{"compound": "CaGa4", "space_group": "I4/mmm", "method": "r2SCAN", "luminous transmittance in daylight (10 nm film) [%]": 13, "reflectance difference between polarizations at 555 nm [points]": 1, "second-largest principal plasma energy ħω_p as a fraction of the largest": 1}